Computed values

compound	space group	method	result
Cs$_{2}$TeBr$_{4}$I$_{2}$	I4/mmm, no. 139	hybrid DFT (HSE06)	unit cell volume 761.0 Å³; number of formula units Z 2
MgV$_{4}$Ru$_{5}$	P4/mmm, no. 123	DFT (r2SCAN)	unit cell volume 137.0 Å³; number of atoms in the cell 10
Na$_{2}$SrV$_{4}$O$_{12}$	P4/nbm, no. 125	DFT (r2SCAN)	unit cell volume 554.0 Å³; number of atoms in the cell 38; volume per atom 14.58 Å³
Au3Zn	Pm-3m	DFT (r2SCAN)	unit cell volume (4 atoms) 66.74 Å³
Li4CuF6	C2/m	DFT (r2SCAN)	unit cell volume (22 atoms) 207.9 Å³
Mg4ZnS3Se2	Cm	DFT (PBEsol)	unit cell volume 463.3 Å³; number of formula units Z 2
Cs$_{8}$TeSe$_{3}$	Pm$\bar{3}$m, no. 221	DFT (r2SCAN)	unit cell volume 630.2 Å³; number of atoms in the cell 12
PdNi2Si2	I4/mmm	DFT (r2SCAN)	unit cell volume (10 atoms) 129.8 Å³; volume per atom 12.98 Å³
Co2ZrSnH6	Amm2	PET-OMat-S (machine-learned potential)	unit cell volume 174.5 Å³; number of formula units Z 2; volume per atom 8.726 Å³
BaCaSi$_{4}$	P2/m, no. 10	PET-OMAD-S (machine-learned potential)	unit cell volume 136.7 Å³; number of formula units Z 1
KCuS	Pnma, no. 62	r²SCAN+rVV10	unit cell volume (Z = 4) 321.2 Å³; volume per atom 26.77 Å³
SrIn$_{2}$Se$_{4}$	R$\bar{3}$m, no. 166	HSE06+D3	unit cell volume (hexagonal axes) 617.4 Å³; number of atoms in the cell 21; volume per atom 29.40 Å³
Ba$_{2}$CoB$_{6}$O$_{12}$	R$\bar{3}$, no. 148	r²SCAN+U	unit cell volume (hexagonal axes, Z = 3) 722.6 Å³
Ba2InTaO6	P4/mmm	DFT (r2SCAN)	unit cell volume 144.2 Å³; number of atoms in the cell 10
SiGeC$_{2}$	P$\bar{4}$m2, no. 115	r²SCAN+D3(BJ)	unit cell volume 44.23 Å³; number of atoms in the cell 4
WO$_{2}$	P6$_{3}$/mmc, no. 194	DFT-LDA	unit cell volume (Z = 2) 67.07 Å³
Hf$_{2}$RuCu	Fm$\bar{3}$m, no. 225	PET-OMat-S (machine-learned potential)	unit cell volume 273.7 Å³; number of atoms in the cell 16; volume per atom 17.11 Å³
ZrAuGa	F$\bar{4}$3m, no. 216	DFT (r2SCAN)	unit cell volume 245.8 Å³; number of atoms in the cell 12
TaNb$_{2}$RuN$_{4}$	P3m1, no. 156	DFT (r2SCAN)	unit cell volume (8 atoms) 86.12 Å³
LaGdO$_{2}$	R$\bar{3}$m, no. 166	DFT (r2SCAN)	unit cell volume (hexagonal axes) 191.3 Å³; number of formula units Z 3; volume per atom 15.94 Å³
Zr$_{8}$O$_{3}$N	C2/m, no. 12	DFT (r2SCAN)	unit cell volume 388.1 Å³; number of formula units Z 2
Y$_{2}$BiO$_{2}$	I4/mmm, no. 139	DFT (r2SCAN)	unit cell volume 201.9 Å³; number of atoms in the cell 10; volume per atom 20.19 Å³
Co	Fm-3m	DFT (r2SCAN)	unit cell volume (4 atoms) 43.32 Å³; volume per atom 10.83 Å³
Al$_{3}$B$_{3}$N$_{3}$Sb$_{2}$P	P31m, no. 157	MACE-MPA-0 (machine-learned potential)	unit cell volume 165.7 Å³; number of formula units Z 1